First-principles data

We ran PET-OMat-S (machine-learned potential) on Ru$_3$Co$_3$Cu$_2$ in Pmm2, no. 25 and found that its unit cell volume is 98.78 Å³ and its number of formula units Z is 1.
We ran HISS+SOC on Ga$_4$PBiSb$_2$ in Pmm2, no. 25 and found that its unit cell volume (Z = 1) is 213.0 Å³.
When MgZn$_3$O$_4$ in P$\bar{4}$3m, no. 215 is calculated with MACE-MPA-0 (machine-learned potential), the volume of the conventional unit cell is 98.75 Å³ and the number of formula units Z is 1.
We ran PET-MAD-S 1.6 (machine-learned potential) on bcc Pt and found that its unit cell volume is 31.43 Å³ and its number of atoms in the cell is 2.
We ran GGA-PBEsol on Sr2BiNbO6 in P4/mmm and found that its volume of the unit cell is 154.2 Å³ and its number of atoms in the cell is 10.
We ran DFT-LDA on Sr$_2$ZnAl$_7$ in P$\bar{4}$m2, no. 115 and found that its cell volume V is 207.5 Å³ and its number of atoms in the cell is 10.
We ran r2SCAN+rVV10 on Zr$_3$O$_4$TeS in P4mm, no. 99 and found that its unit cell volume (18 atoms) is 266.2 Å³.
When YbNi$_4$P$_2$ in P4$_2$/mnm, no. 136 is calculated with r²SCAN, the cell volume V (14 atoms) is 175.4 Å³ and the volume per atom is 12.53 Å³.
When Cs$_2$Rb$_2$AuIBr$_2$ in Cmmm, no. 65 is calculated with PET-MAD-S 1.6+D3(BJ) (machine-learned potential), the unit cell volume is 736.0 Å³ and the number of formula units Z is 2.
When ScTaO4 in C2/c is calculated with GGA-PBEsol, the volume of the unit cell is 260.7 Å³ and the number of atoms in the cell is 24.
We ran DFT-LDA on CaInAlCl$_6$ in P312, no. 149 and found that its unit cell volume (Z = 1) is 239.2 Å³.
We ran GGA-PBE on orthorhombic PtSi in Pnma, no. 62 and found that its volume of the unit cell is 123.1 Å³, its number of atoms in the cell is 8 and its volume per atom is 15.38 Å³.